Computed values

Ga2AlPAs2 in P3m1 (+1.5% biaxial strain in the (0001) plane) was studied in DFT-r2SCAN, where its lowest q = 0 optical phonon frequency ν$_{opt}$ (minus sign if imaginary) equals 61.52 cm⁻¹, its lattice thermal conductivity (κ$_{xx}$ + κ$_{yy}$ + κ$_{zz}$)/3 at 300 K equals 34.24 W/m·K, its lattice thermal conductivity perpendicular to the c axis at 300 K equals 38.03 W/m·K, its c-axis phonon thermal conductivity κ$_{ph}$ at T = 300 K equals 26.67 W/m·K and its average κ$_{L}$ at 300 K (isotopically pure) equals 34.92 W/m·K.
Tl$_{2}$Np$_{2}$TiS$_{6}$ in C2/m was studied in r2SCAN+rVV10, where its magnitude of m$_{s}$(Np) with SOC equals 3.31 μB, its magnitude of m$_{s}$(Ti) with SOC equals 0.44 μB and its net spin moment with SOC equals 7.73 μB per formula unit.
Within DFT-r2SCAN, La2NiZn3Ge4 in P-4m2 is found to have a resistivity–mean free path product along the worst axis of 46.1 ×10⁻¹⁶ Ω m².
Within DFT-r2SCAN, RaAl$_{2}$O(BO$_{3}$)$_{2}$ in R32 is found to have an atomic volume of 15.3 Å³/atom.
NaHClBr in Cm ((100) in-plane biaxial strain of +1.5%, no out-of-plane cell relaxation) was studied in DFT-r2SCAN (remark: doubtful: two programs disagree under PBEsol), where its shortest bond length from Cl to its first coordination sphere equals 1.412 Å and its d$_{max}$ from Cl to its first coordination shell equals 1.412 Å.
Within r2SCAN+rVV10 with HSE06 band edges, a Se vacancy in ordered Sb$_{2}$Se$_{1.5}$S$_{1.5}$ in P2$_{1}$/m (2e position (0.82, 0.25, 0.71), grown under conditions most conducive to this defect) (remark: further charges may be stable) is found to have a defect formation energy at mid-gap of 0.67 eV.
VRh$_{4}$Pt in Cmmm was studied in DFT-r2SCAN, where its elastic stiffness constant C$_{11}$ equals 420 GPa, its elastic stiffness constant C$_{12}$ equals 215 GPa, its elastic stiffness constant C$_{13}$ equals 203 GPa, its elastic stiffness constant C$_{22}$ equals 421 GPa, its elastic stiffness constant C$_{23}$ equals 191 GPa and its elastic stiffness constant C$_{33}$ equals 425 GPa.
Within DFT-r2SCAN, RhRuO$_{4}$ in I4$_{1}$md is found to have a real permittivity ε′ at 633 nm of 1.0 and an ε″(633 nm) of 8.1.
Within DFT-r2SCAN, AlCu$_2$S$_4$Zn in I-42m is found to have an enthalpy of formation of -0.79 eV per atom.
Within DFT-r2SCAN, Sr$_{2}$Pd$_{4}$GaSb$_{3}$ in P$\bar{4}$m2 is found to have a main component V$_{zz}$ of the EFG tensor at Sr of 1.15 ×10²¹ V/m², a Sr-site field-gradient asymmetry parameter of 0.97, a Sr NQCC (absolute value) of 8.48 MHz, a position of the highest-frequency peak in the strontium NQR spectrum of 1.30 MHz, a main component V$_{zz}$ of the EFG tensor at Ga of -3.95 ×10²¹ V/m² and a Ga-site field-gradient asymmetry parameter of 0.00.
Within N12, NbCo2Zn in Fm-3m (remark: without LO-TO splitting) is found to have an ω$_{max}$(Γ) of 234 cm⁻¹.
Within DFT-r2SCAN, the MnFe$_{3}$Al$_{2}$ (010) surface in Cmmm (outermost layer FeAl, subsurface MnFe) is found to have a shift of the outer Al atoms toward the vacuum, relative to the slab midplane of 0.10 Å and a shift of the outer Fe atoms toward the vacuum, relative to the slab midplane of -0.16 Å.
LiZnSbO4 in I-4 was studied in PBEsol+U, where its m$_{e}$* equals 0.40 mₑ.
Within r2SCAN+rVV10 with HSE06 band edges, F substituting for Se in AgGaSiSe$_{4}$ in I$\bar{4}$ (under the most favorable growth conditions for the defect) is found to have a defect formation energy at mid-gap of 1.54 eV.
Ca$_{2}$ZnMoO$_{6}$ in P2$_{1}$/c was studied in DFT-r2SCAN, where its mean force-constant self-term for Ca equals 122 N/m, its mean force-constant self-term for Zn equals 127 N/m, its mean force-constant self-term for Mo equals 553 N/m and its mean force-constant self-term for O equals 192 N/m.
Within RPA, C54 TiSi2 in Fddd (on the r2SCAN structure) (remark: from hcp Ti) is found to have an enthalpy of formation of -0.46 eV per atom. In experiments on it, the formation enthalpy is -42.9 kcal/mol, or -0.62 eV/atom (298 K).
Within HSE06 + spin-orbit coupling, electrons in ytterbium diiodide in P$\bar{3}$m1 is found to have a Seebeck coefficient S at T = 600 K and doping concentration 1e+18 cm⁻³ of -652 μV/K, a Seebeck coefficient S at T = 600 K and doping concentration 1e+19 cm⁻³ of -454 μV/K, a Seebeck coefficient S at T = 600 K and doping concentration 1e+20 cm⁻³ of -261 μV/K and a Seebeck coefficient S at T = 600 K and doping concentration 1e+21 cm⁻³ of -100 μV/K.
Within r2SCAN+rVV10, LaYO$_{3}$(100) on an AgInSe$_{2}$(110) substrate is found to have a work per unit area to separate the interface into two free surfaces of 1.08 J/m^2, a shortest nearest-neighbor distance across the interface of 2.07 Å and an interfacial dipole shift of -1.14 eV.
Within DFT (LDA), V2Os in P-3m1 is found to have an atomic volume of 12.9 Å³/atom.
3R-AgRhO$_{2}$ was studied in DFT-r2SCAN, where its mean net atomic charge of Ag from Bader analysis equals 0.51 e, its mean net atomic charge of Rh from Bader analysis equals 1.38 e and its mean net atomic charge of O from Bader analysis equals -0.94 e.
Within DFT-r2SCAN, Ag$_{3}$(O$_{2}$)F$_{2}$ in C2/m is found to have a NN O–O separation of 1.36 Å, an Ag–O nearest-neighbor distance of 2.32 Å and an Ag–F nearest-neighbor distance of 2.44 Å.
Within r2SCANh, Na$_{4}$CrF$_{6}$ in P4/mmm is found to have a maximum local magnetic moment of 2.81 μB, a saturation magnetization of 0.00 T and an energy of the lowest non-ferromagnetic order relative to the ferromagnetic state of -51 meV per magnetic atom.
C$_{2}$BrNO in P$\bar{1}$ (at p = 4.5 GPa) was studied in SG4, where its calculated E$_{gap}$ equals 2.36 eV.
Within r2SCAN + spin-orbit coupling, holes in AgBiZnO$_{4}$ in Imma (remark: The undoped crystal's own electrons and holes change the coefficient by 10 μV/K or more up to 10²¹ per cm³ at 300 K, up to 10²¹ at 600 K and up to 10²¹ at 900 K, and the second set's often at heavier doping and lower temperature too. Those values, of which some even have their sign reversed, hang on the overlap, and on giving electrons and holes the same relaxation time. r2SCAN can close a real gap. HSE06 gives these bands a gap of 0.37 eV; The holes are so heavy that they may hop rather than move in bands, which the calculation assumes) is found to have a Seebeck coefficient S at T = 600 K and doping concentration 1e+18 cm⁻³ of -59 μV/K, a Seebeck coefficient S at T = 600 K and doping concentration 1e+19 cm⁻³ of -58 μV/K, a Seebeck coefficient S at T = 600 K and doping concentration 1e+20 cm⁻³ of -53 μV/K and a Seebeck coefficient S at T = 600 K and doping concentration 1e+21 cm⁻³ of 14 μV/K.